Calculated properties

At the PBE level, CsLiCl2 [C2/c, no. 15] shows a conventional cell volume (16 atoms) of 504.3 Å³ and a volume per atom of 31.52 Å³.
At the revTPSS level, TiSiO4 [Cmmm, no. 65] shows a cell volume of 111.2 Å³, a number of atoms in the cell of 12 and a volume per atom of 9.264 Å³.
According to r2SCAN, Mg3WN4 [Pmn21] has a unit cell volume of 205.4 Å³, a number of atoms in the cell of 16 and a volume per atom of 12.84 Å³.
At the PBE+D3(BJ) level, 1T-HfSe2 [P-3m1] shows a unit cell volume of 72.66 Å³ and a number of formula units Z of 1.
According to r²SCAN+rVV10, ZrNiGa23Al8Sb32 [Cm, no. 8] has a unit cell volume of 3693 Å³ and a number of formula units Z of 2.
According to PET-OMat-S (machine-learned potential), InAl4P5 [R3m, no. 160] has a volume of the conventional unit cell (hexagonal axes, 30 atoms) of 656.9 Å³.
According to PBEsol, Sc4GaC2Sb [P-6m2, no. 187] has a unit cell volume (8 atoms) of 136.9 Å³ and a volume per atom of 17.11 Å³.
According to PBEsol, 2H-SiGe has a unit cell volume of 84.77 Å³ and a number of atoms in the cell of 4.
According to rMS-RPBEl, Ti2O [P42/mnm, no. 136] has a conventional cell volume of 74.96 Å³ and a number of atoms in the cell of 6.
According to r2SCAN, BaAu6Ga [R-3m, no. 166] has a volume of the unit cell (hexagonal axes) of 542.6 Å³, a number of formula units Z of 3 and a volume per atom of 22.61 Å³.
At the HSE06 level, In2Ga5N7 [R3m] shows a volume of the conventional unit cell (hexagonal axes, 42 atoms) of 525.2 Å³ and a volume per atom of 12.50 Å³.
According to revPBE, rock-salt BaS [Fm-3m, no. 225] has a volume of the conventional unit cell of 274.4 Å³ and a number of formula units Z of 4.
According to MACE-MPA-0 (machine-learned potential), Ge3Sb4 [P31c, no. 159] has a cell volume V of 883.0 Å³, a number of formula units Z of 4 and a volume per atom of 31.54 Å³.
According to r2SCAN, TlCuHfS3 [Cmcm, no. 63] has a unit cell volume (24 atoms) of 513.8 Å³.
At the rMS-RPBEl level, L12 TiPd3 shows a conventional cell volume of 58.99 Å³ and a number of formula units Z of 1.
According to PET-OMat-S (machine-learned potential), GeHf2N4 [Pm] has a unit cell volume of 215.3 Å³ and a number of atoms in the cell of 14.
According to PET-MAD-S 1.6+D3(BJ) (machine-learned potential), AgInTe2 [I-42d] has a cell volume of 534.5 Å³ and a number of formula units Z of 4.
According to HSE06, ZnCrO3 [R-3] has a conventional cell volume (hexagonal axes) of 295.4 Å³ and a number of atoms in the cell of 30.
According to PBEsol, Ga2In2B2AsSb5 [Pmm2, no. 25] has a cell volume V of 304.4 Å³, a number of formula units Z of 1 and a volume per atom of 25.37 Å³.
At the r2SCAN level, LiCo6Ge6 [P6/mmm, no. 191] shows a conventional cell volume of 163.9 Å³ and a number of atoms in the cell of 13.
At the r2SCAN level, BaAu11Sn [C2/m] shows a unit cell volume (Z = 2) of 527.0 Å³.
At the r2SCAN level, BaMg2PdZn [P4/mmm, no. 123] shows a unit cell volume (5 atoms) of 129.7 Å³.
At the r²SCAN+D3(BJ) level, Nb4ZnSnC2 [P-6m2, no. 187] shows a unit cell volume (Z = 1) of 119.7 Å³.
According to vdW-DF3-opt2, ZnAlAsSe [R3m] has a unit cell volume (hexagonal axes, 12 atoms) of 276.2 Å³ and a volume per atom of 23.01 Å³.
At the HSE06 level, PbAuCl2F [Cmme, no. 67] shows a unit cell volume of 518.2 Å³, a number of atoms in the cell of 20 and a volume per atom of 25.91 Å³.
At the HSE06+D3 level, Al2GeSe4 [R-3m, no. 166] shows a unit cell volume (hexagonal axes) of 496.9 Å³ and a number of atoms in the cell of 21.
According to HSE06, HfTi2AlB [P4/mmm, no. 123] has a unit cell volume of 82.13 Å³ and a number of formula units Z of 1.
According to HSE03+SOC, LaZnGa [Imm2, no. 44] has a unit cell volume (12 atoms) of 274.9 Å³.
At the PBEsol level, Ta4MnP [P4/mcc] shows a unit-cell volume (12 atoms) of 186.2 Å³.
According to PET-OMat-S (machine-learned potential), Sc3FeSn [Pm-3m, no. 221] has a unit cell volume (5 atoms) of 110.1 Å³.
According to WC, rutile-type WO2 has a volume of the unit cell of 66.01 Å³ and a number of atoms in the cell of 6.
According to PBEsol, Sc2HfNiCu2Al3 [Cm, no. 8] has a cell volume V of 570.7 Å³, a number of atoms in the cell of 36 and a volume per atom of 15.85 Å³.